Calculated properties

Ge3Se4O2 [P1], (010)-plane biaxial strain: -1.2% by r²SCAN => longest Ge bond length in the first coordination shell 1.787 angstrom, strain perpendicular to the (010) plane 0.940 %
La2ZrScGe2 [Immm], 8 GPa by r²SCAN => longest Ge bond length in the first coordination shell 3.159 angstrom, change in cell volume -9.888 %